First-principles data

hexagonal Cu4 La1 Mg2 Sm1 (P-6m2, #187) (ε_[0001] = -1%, uniaxial) was studied in GGA-PBEsol, where its average volume per atom equals 19 A^3/atom.

Within r²SCAN, Ca2NiIr3 (R-3m) is found to have a D(EF) with spin-orbit interaction of 0.71 per eV per atom and a spin-orbit-corrected cohesive energy E_coh of 5.13 eV/atom.

Within r2SCAN+SOC, trigonal Au1 La1 Sb2 Zn1 (P3m1, #156) is found to have a formation energy from the elements of -0.7 eV/atom.

Within r2SCAN+rVV10, LaScC (Pmmn) is found to have a volume-normalized absorption cross section of a small nanosphere in water (400–700 nm) of 17 μm²/μm³ and a volume-normalized absorption cross section of a small nanosphere in water (700–1350 nm) of 7.1 μm²/μm³.